CuV<sub>3</sub>O<sub>8</sub> (Cm) was studied in PBEsol+U, where its highest electromechanical coupling k² in the thickness-shear mode equals 9.7 %, its maximum effective transverse piezoelectric stress constant of a clamped thin film equals 1.11 C/m² and its maximum energy harvesting figure of merit equals 5.7 GPa.
Within r2SCAN+rVV10 and r2SCAN, Sr<sub>4</sub>BiNTe (I4mm) is found to have a highest electromechanical coupling k² in the thickness-shear mode of 7.0 %, a maximum effective transverse piezoelectric stress constant of a clamped thin film of 0.80 C/m² and a maximum energy harvesting figure of merit of 4.3 GPa.
La<sub>2</sub>MnO<sub>2</sub>Se<sub>2</sub> (Cmc2<sub>1</sub>) was studied in r2SCAN and HSE06, where its highest electromechanical coupling k² in the thickness-shear mode equals 2.0 %, its maximum effective transverse piezoelectric stress constant of a clamped thin film equals 0.41 C/m² and its maximum energy harvesting figure of merit equals 1.1 GPa.
AlPSe<sub>3</sub>S (P1) was studied in r2SCAN+rVV10 and r2SCAN, where its highest electromechanical coupling k² in the thickness-shear mode equals 1.0 %, its maximum effective transverse piezoelectric stress constant of a clamped thin film equals 0.21 C/m² and its maximum energy harvesting figure of merit equals 0.6 GPa.